First-principles data

When Na6ZnS4 (P63mc) (at 300 K) is calculated with r2SCAN, the phonon frequency at 50% of cumulative κ_lat (grain size 100 nm) is 50 cm-1 and the phonon frequency at 90% of cumulative κ_lat (grain size 100 nm) is 153 cm-1.
When spinel dimagnesium silicate (at 600 K) is calculated with r2SCAN, the phonon frequency at 50% of cumulative κ_lat (grain size 100 nm) is 194 cm-1 and the phonon frequency at 90% of cumulative κ_lat (grain size 100 nm) is 390 cm-1.
We ran r2SCAN on CuAlSnS₄ (Imma, No. 74) (at 600 K) and found that its phonon frequency at 50% of cumulative κ_lat (grain size 100 nm) is 56 cm-1 and its phonon frequency at 90% of cumulative κ_lat (grain size 100 nm) is 194 cm-1.
We ran r2SCAN on Er₂Cu(SO₄)₂(TeO₃)₂ (P-1, No. 2) (at 600 K) and found that its phonon frequency at 50% of cumulative κ_lat (grain size 100 nm) is 50 cm-1 and its phonon frequency at 90% of cumulative κ_lat (grain size 100 nm) is 439 cm-1.
We ran r2SCAN on HfZrGe₂O₈ (I-4m2, No. 119) (at 300 K) and found that its phonon frequency at 50% of cumulative κ_lat (grain size 100 nm) is 100 cm-1 and its phonon frequency at 90% of cumulative κ_lat (grain size 100 nm) is 274 cm-1.
When CuZrF₆ (copper(II) hexafluorozirconate) (P-1, No. 2) (at 300 K) is calculated with r2SCAN, the phonon frequency at 50% of cumulative κ_lat (grain size 100 nm) is 61 cm-1 and the phonon frequency at 90% of cumulative κ_lat (grain size 100 nm) is 237 cm-1.
We ran r2SCAN on NaMnSb (P4/nmm, No. 129) (at 300 K) and found that its phonon frequency at 50% of cumulative κ_lat (grain size 100 nm) is 55 cm-1 and its phonon frequency at 90% of cumulative κ_lat (grain size 100 nm) is 120 cm-1.
We ran r²SCAN+rVV10 on AuInSe₂ (I-42m, No. 121) (at 300 K) and found that its phonon frequency at 50% of cumulative κ_lat (grain size 100 nm) is 27 cm-1 and its phonon frequency at 90% of cumulative κ_lat (grain size 100 nm) is 64 cm-1.